{"compound": "YCrAl11", "space_group": "C2/m", "method": "r²SCAN", "energy above hull [meV/atom]": 48, "cohesive energy [eV/atom]": 3.78, "states at Fermi level [per eV per atom]": 0.39, "unenhanced Sommerfeld coefficient [mJ/(mol K²)]": 12.0, "density [g/cm³]": 3.34}